Simulation summary

monoclinic Al₂SeS₂ in C2/m by r²SCAN+rVV10 → Al–S nearest-neighbor distance 2.22 Å, Al–Se nearest-neighbor distance 2.40 Å
trigonal PdAuSb₂ in P3̄m1 by r2SCAN meta-GGA → Pd–Sb nearest-neighbor distance 2.77 Å, Pd–Au nearest-neighbor distance 2.79 Å
monoclinic Sr₄RhBi in C2/c by r2SCAN meta-GGA → Sr–Rh nearest-neighbor distance 3.07 Å, Sr–Bi nearest-neighbor distance 3.47 Å
orthorhombic Ag₅AuZn₆ in Immm by r2SCAN meta-GGA → Ag–Zn nearest-neighbor distance 2.69 Å, Au–Zn nearest-neighbor distance 2.69 Å
rhombohedral Rb₃NaTh₃S₈ in R3̄m by r²SCAN+rVV10 → Th–S nearest-neighbor distance 2.77 Å, Na–S nearest-neighbor distance 2.93 Å, Rb–S nearest-neighbor distance 3.31 Å
tetragonal CrNi₃ in I4/mmm by r2SCAN meta-GGA → Cr–Ni nearest-neighbor distance 2.47 Å, shortest Ni–Ni bond length 2.47 Å
monoclinic La₄TcCl₅ in C2/m by r²SCAN+rVV10 → La–Tc nearest-neighbor distance 2.57 Å, La–Cl nearest-neighbor distance 2.89 Å
trigonal TlLaMgBr₆ in P3̄1c by r²SCAN+rVV10 → Mg–Br nearest-neighbor distance 2.69 Å, La–Br nearest-neighbor distance 2.94 Å, Tl–Br nearest-neighbor distance 3.27 Å
monoclinic ZrFeAl₂ in P2₁/m by r2SCAN meta-GGA → Fe–Al nearest-neighbor distance 2.48 Å, Zr–Fe nearest-neighbor distance 2.71 Å
monoclinic As₂P in C2/m by r²SCAN+rVV10 → As–P nearest-neighbor distance 2.36 Å
tetragonal Mg₄Pd₅Ga in P4/mmm by r2SCAN meta-GGA → Pd–Ga nearest-neighbor distance 2.62 Å, Mg–Pd nearest-neighbor distance 2.73 Å
orthorhombic Ag₂NiI₄ in Fmm2 by r²SCAN+U+rVV10 → Ni–I nearest-neighbor distance 2.58 Å, Ag–I nearest-neighbor distance 2.81 Å